Computed values

PBE gives tetragonal Li4Ta5Os4Al3 (I-42m, #121) a unit cell volume of 482.6 Å³ and a number of formula units Z of 2.
r²SCAN predicts that cubic IrInSn (F-43m, #216) has a unit cell volume of 255.5 Å³, a number of formula units Z of 4 and a volume per atom of 21.29 Å³.
r²SCAN gives cubic double perovskite barium yttrium niobate a unit cell volume of 606.0 Å³ and a number of formula units Z of 4.
r²SCAN predicts that Ni5Pt6Zn (Cmmm) has a unit cell volume of 319.2 Å³ and a number of atoms in the cell of 24.
r²SCAN predicts that tetragonal Pd3Ag (I4/mmm, #139) has a unit cell volume of 123.6 Å³ and a number of formula units Z of 2.
PBE+U predicts that rhombohedral Ag4VAl3O8 (R-3m, #166) has a unit cell volume (hexagonal axes, 48 atoms) of 535.7 Å³.
PBEsol predicts that tetragonal MoIr4Rh2Ga (P4/mmm, #123) has a unit cell volume (8 atoms) of 111.8 Å³ and a volume per atom of 13.97 Å³.
LDA predicts that CuAu-ordered InGaSb2 (P-4m2) has a unit cell volume (4 atoms) of 124.3 Å³.
r²SCAN predicts that rhombohedral Ac2TiP2N6 (R-3m, #166) has a unit cell volume (hexagonal axes) of 434.3 Å³ and a number of atoms in the cell of 33.
PET-OMAD-S (machine-learned potential) predicts that Ga4BPAs4 (Imm2) has a unit cell volume of 401.7 Å³ and a number of atoms in the cell of 20.
r²SCAN gives tetragonal MgMnP (P4/nmm, #129) a unit cell volume of 92.64 Å³ and a number of atoms in the cell of 6.
PET-OMat-S (machine-learned potential) predicts that orthorhombic GaAl2P2N (Imm2, #44) has a unit cell volume of 205.7 Å³, a number of atoms in the cell of 12 and a volume per atom of 17.14 Å³.
r2SCAN+rVV10 gives hexagonal KHBr2 (P6_3/mmc, #194) a unit cell volume of 281.0 Å³, a number of formula units Z of 2 and a volume per atom of 35.12 Å³.
PBE+D3 predicts that BCT-zinc monoxide has a unit cell volume of 101.8 Å³ and a number of formula units Z of 4.
r²SCAN predicts that hexagonal LuRh3B2 (P6/mmm, #191) has a unit cell volume of 77.18 Å³ and a number of formula units Z of 1.
MACE-MPA-0 (machine-learned potential) gives rhombohedral Zn6TeSe5 (R32, #155) a unit cell volume (hexagonal axes) of 729.4 Å³ and a number of formula units Z of 3.
PET-OMat-S (machine-learned potential) predicts that Fe2Pt5Ni2Si (P4/mmm) has a unit cell volume of 137.8 Å³ and a number of formula units Z of 1.
PET-MAD-S 1.6+D3(BJ) (machine-learned potential) gives Hg2SSe (Pmm2) a unit cell volume (12 atoms) of 329.4 Å³.
r2SCAN+U gives monoclinic GaAl2CrO6 (Cm, #8) a unit cell volume of 398.0 Å³ and a number of formula units Z of 4.
PET-OMat-S (machine-learned potential) predicts that hexagonal BaNiCu (P-6m2, #187) has a unit cell volume (3 atoms) of 70.14 Å³ and a volume per atom of 23.38 Å³.
PBEsol gives Cr5Ge3 (I4/mcm) a unit cell volume of 393.6 Å³, a number of formula units Z of 4 and a volume per atom of 12.30 Å³.
rVV10 predicts that monoclinic NbMoS4 (Cm, #8) has a unit cell volume (Z = 2) of 229.2 Å³ and a volume per atom of 19.10 Å³.
r²SCAN predicts that rhombohedral MgW6O12 (R-3, #148) has a unit cell volume (hexagonal axes) of 681.1 Å³ and a number of formula units Z of 3.
SevenNet-0 (machine-learned potential) predicts that tetragonal Mg3PtAg2 (P4/mmm, #123) has a unit cell volume (6 atoms) of 107.4 Å³.
PET-OMAD-S (machine-learned potential) gives rhombohedral Ga3BAs4 (R3m, #160) a unit cell volume (hexagonal axes) of 488.2 Å³, a number of atoms in the cell of 24 and a volume per atom of 20.34 Å³.
r²SCAN predicts that V6IrSi (F4132) has a unit cell volume (Z = 8) of 837.8 Å³.
r²SCAN gives Ca5Cu4 (P21/c) a unit cell volume (Z = 2) of 455.8 Å³ and a volume per atom of 25.32 Å³.
r2SCAN+rVV10 predicts that trigonal Tl2In2V2O7 (P-3m1, #164) has a unit cell volume of 225.4 Å³ and a number of formula units Z of 1.
PET-MAD-S 1.6+D3(BJ) (machine-learned potential) predicts that tetragonal CsRb4Ca2As3 (I4/mmm, #139) has a unit cell volume of 716.0 Å³, a number of formula units Z of 2 and a volume per atom of 35.80 Å³.
MACE-MPA-0 (machine-learned potential) gives trigonal Sc2YN3 (P-3m1, #164) a unit cell volume (6 atoms) of 75.75 Å³ and a volume per atom of 12.63 Å³.
r²SCAN gives rhombohedral La2MgNi16 (R3m, #160) a unit cell volume (hexagonal axes, Z = 3) of 739.9 Å³ and a volume per atom of 12.98 Å³.
r²SCAN predicts that orthorhombic ordered InP0.4As0.6 (Imm2, #44) has a unit cell volume of 547.9 Å³, a number of atoms in the cell of 20 and a volume per atom of 27.40 Å³.